compound; symmetry; functional; result
pyrochlore Hf2La2O7; Fd-3m; r²SCAN+rVV10; "unit-cell volume 1241 Å³; number of atoms in the cell 88"
tetragonal V2ZrScSb2; I4mm; HSE06; "cell volume V (12 atoms) 229.3 Å³; volume per atom 19.11 Å³"
monoclinic NiRb4O4; C2/m; PBEsol; "unit cell volume 352.1 Å³; number of formula units Z 2; volume per atom 19.56 Å³"
trigonal CdMg2Sb2; P3m1; r²SCAN+rVV10; "unit cell volume 130.3 Å³; number of atoms in the cell 5; volume per atom 26.07 Å³"
orthorhombic PbSiTe3; Cmc21; r²SCAN+rVV10; "cell volume V (20 atoms) 715.0 Å³; volume per atom 35.75 Å³"
tetragonal Al2GaInSb4; P-4m2; vdW-DF3-opt2; "unit cell volume 246.4 Å³; number of formula units Z 1; volume per atom 30.80 Å³"
tetragonal Ru2NpSi2; I4/mmm; r2SCAN; conventional cell volume (Z = 2) 167.7 Å³
tetragonal TaSbO5; I4mm; SevenNet-l3i5+D3(BJ) (machine-learned potential); volume of the conventional unit cell (Z = 2) 261.6 Å³
trigonal Al2InAg4; P3m1; r2SCAN; "volume of the conventional unit cell 124.0 Å³; number of formula units Z 1; volume per atom 17.71 Å³"
trigonal Bi2Ca2Ra; P-3m1; r²SCAN+rVV10; "cell volume 208.4 Å³; number of atoms in the cell 5"
Ca2OS; R-3m; LDA; unit-cell volume (hexagonal axes, 12 atoms) 204.3 Å³
orthorhombic NbTaNaKO6; Pmmm; r2SCAN; "cell volume 126.9 Å³; number of formula units Z 1"
cubic Hg3PbS4; P-43m; PBEsol; "unit cell volume 220.8 Å³; number of formula units Z 1"
orthorhombic O; Cmme; rVV10; cell volume (8 atoms) 95.55 Å³
Ca2Ag6Zn; P-3m1; r2SCAN; "unit cell volume 184.8 Å³; number of formula units Z 1"
monoclinic Al2Ga3P4Sb; Cm; PET-MAD-S 1.6 (machine-learned potential); "cell volume 437.2 Å³; number of atoms in the cell 20"